DFT results

SnSiO4 [No. 20] | SevenNet-0+D3(BJ) (machine-learned potential) | cell volume V 374.5 Å³ | number of formula units Z 4 | volume per atom 15.61 Å³
thorium selenide (ThSe2) [No. 62] | r2SCAN+rVV10 | cell volume V (Z = 4) 305.4 Å³
intermetallic Hf3PtCu2 [No. 123] | r2SCAN+SOC | cell volume V (Z = 1) 102.7 Å³
intermetallic Ca3Ag2 [No. 127] | SevenNet-l3i5 (machine-learned potential) | cell volume V (Z = 2) 294.7 Å³
B1 CdO | rSCAN | cell volume V 105.0 Å³ | number of formula units Z 4
chromium tantalum carbide (CrTaC2) [No. 123] | GGA-PBE | cell volume V (4 atoms) 41.30 Å³
iron cobalt silicide (Fe5Co4Si3) [No. 164] | r²SCAN | cell volume V (12 atoms) 129.7 Å³
intermetallic CaMgGa2Al [No. 119] | optB88-vdW | cell volume V (Z = 2) 213.6 Å³ | volume per atom 21.36 Å³